First-principles data

Sr2Rh4PdSb3 [P-4m2]; r²SCAN; interband ε2 (3 eV) 9.5; interband ε2 (5 eV) 5.5
Sn2Pd6Ge [P-62m]; r²SCAN; interband ε2 (3 eV) 10; interband ε2 (5 eV) 6.8
manganese ditelluride [R-3m]; r2SCAN+rVV10; interband ε2 (3 eV) 9.1; interband ε2 (5 eV) 7.4
Au6Ag5 [C2/m]; r²SCAN; interband ε2 (3 eV) 6.5; interband ε2 (5 eV) 4.1